Within DFT-r2SCAN, YHfCu2Ga2 (#187) is found to have an Y magnetic moment of 0.14 Bohr magnetons, a Hf magnetic moment of 0.13 Bohr magnetons and a Cu magnetic moment of 0.03 Bohr magnetons. Within DFT-HSE06, Ti6Ga2N (#164) is found to have a calculated bandgap energy of 0.00 eV. Within DFT-r2SCAN, La3Mg3PdIn2 (#189) is found to have a G of 23.4 GPa, a modulus of elasticity of 61.0 GPa, a Poisson's ratio ν of 0.30, a theoretical density of 5.58 g/cm3, a bulk modulus of 50.9 GPa and a universal elastic anisotropy index of 0.82. La2SnS5 (#55) was studied in DFT-r2SCAN, where its G equals 37.7 GPa, its modulus of elasticity equals 97.4 GPa, its Poisson's ratio ν equals 0.29, its theoretical density equals 5.07 g/cm3, its bulk modulus equals 76.8 GPa and its universal elastic anisotropy index equals 0.41. Within DFT-r2SCAN, Mg2B24C (#118) (for T = 300 K) is found to have a third- to second-order force ratio F_3/F_2 in percent at classical thermal displacements of 12, a four-phonon percentage of the total scattering rate of heat-carrying phonons of 8 and a Wigner coherence term as a percentage of total κ_L of 7. Within MS-PBEl, Ta3NbRu3Co (Amm2) (+3% shear strain between [100] and [001]) is found to have a calculated bandgap energy of 0.00 eV. Ru2P2SeS (P-1) (4 + 4 superlattice) was studied in DFT-HSE06, where its average distance d_avg from S to the 4 nearest atoms equals 2.303 Å. Within DFT-r2SCAN, Ba2Pd4Sn3 (#64) is found to have an imaginary dielectric function ε_2 (interband only) at 0.5 eV of 88, an imaginary dielectric function ε_2 (interband only) at 0.75 eV of 48, an imaginary dielectric function ε_2 (interband only) at 1 eV of 28, an imaginary dielectric function ε_2 (interband only) at 1.25 eV of 21, an imaginary dielectric function ε_2 (interband only) at 1.5 eV of 16 and an imaginary dielectric function ε_2 (interband only) at 2 eV of 11. Sr2Cu(BO3)2 (#14) (for T = 600 K) was studied in DFT-r2SCAN, where its lattice thermal conductivity along the a axis within a single 100 nm grain equals 1.3 W m⁻¹ K⁻¹, its intragranular κ_lat along the b axis (grain size 100 nm) equals 1.8 W m⁻¹ K⁻¹ and its lattice contribution to the thermal conductivity along c within one grain of size 100 nm equals 1.7 W m⁻¹ K⁻¹. Within HSE06 with spin–orbit coupling, chalcopyrite MgSnAs2 (I-42d) is found to have an intrinsic conductivity normalised by the relaxation time τ at 900 K of 0.0017 ×10¹⁸ per Ω m s. Within r2SCAN+rVV10, YbSnBr4 (#10) is found to have a distance between the nearest ytterbium and bromine atoms of 2.88 Å and a distance between the nearest tin and bromine atoms of 2.99 Å. Within r2SCAN+rVV10, the MoTeSe/MoSSe vdW heterojunction is found to have a binding energy E_b of 17.5 meV/Å^2, a d_int of 3.53 Å and an interfacial dipole of 0.0380 eV. Within DFT-r2SCAN, CaPtGeO6 (P-31c) is found to have a Néel temperature of 377 K, a molecular-field ordering temperature of 699 K, a T_CW of 687 K and a magnon bandwidth of 270 meV. Sc4MoAl3 (#139) was studied in DFT-r2SCAN, where its Re(ε) at 633 nm equals 10 and its imaginary dielectric function ε_2(633 nm) equals 25. Within r2SCAN+rVV10, K2PbSnBr2Cl4 (#14) is found to have a ΔE_f of -1.59 eV/atom. Mn3Sn (#225) (uniaxial strain ∥ [001]: -4.5%, transverse dimensions constant) was studied in OFR2 (remark: not the ground state), where its net magnetization equals 1.73 Bohr magnetons per atom. Within r2SCAN+D3(BJ), ordered Zr0.75Ti0.25Se2 (#166) is found to have a lowest zone-centre optic mode frequency (negative when imaginary) of 41.87 cm^-1. Na2SnF6 (#162) was studied in DFT-PBEsol, where its orientationally averaged electronic relative permittivity ε_r,∞ equals 2.038, its long-wavelength refractive index n_∞ averaged over polarisation directions equals 1.428 and its n_e − n_o equals 0.004. NiPt3 (#65) was studied in DFT-PBEsol, where its current-weighted MFP at 300 K equals 10 nm and its current spin polarization (majority spin positive) equals 37 %. Within r2SCAN+rVV10 with HSE06 band edges, the PbS(100) [Fm-3m]/CdAs2O6(10-12) [P-31m] heterojunction is found to have a valence band step from the substrate to the film of 3.44 eV. CaZn2GaAl (#44) was studied in DFT-r2SCAN (remark: metallic, and in good metals electrons carry most of the heat), where its electronic heat conductivity λ_e at 300 K by the Wiedemann–Franz–Lorenz law equals 59 W m⁻¹ K⁻¹, its bulk-to-shear modulus ratio equals 1.78, its longitudinal speed of sound equals 4.99 km s⁻¹, its shear-wave speed c_s equals 2.83 km s⁻¹, its average sound velocity equals 3.15 km s⁻¹, its Debye temperature θ_D equals 352 K and its minimum lattice thermal conductivity equals 0.84 W m⁻¹ K⁻¹. MnNiP4 (P2/m) was studied in DFT-r2SCAN, where its bulk modulus equals 168 GPa. Within DFT-r2SCAN, ScO2 (#12) ((001)-plane biaxial strain: +1.2%) is found to have an orientationally averaged effective hole mass (harmonic average) of 1.747 m_e, a ΔE vs. the undeformed cell of 2.868 meV per atom and an average in-plane stress (tensile positive) of 3.552 GPa. Within DFT-r2SCAN, Ag2Cr2O7 (#2) is found to have a calculated bandgap energy of 1.51 eV.